Crystal & Space group & Functional & Result \\
\hline
YAu$_{4}$Zn$_{6}$ & P-6m2 & r²SCAN & cell volume V 192.4 Å³; number of atoms in the cell 11; volume per atom 17.49 Å³ \\
Zr$_{3}$TaN$_{4}$ & Pm-3m & r²SCAN & cell volume V (8 atoms) 93.20 Å³ \\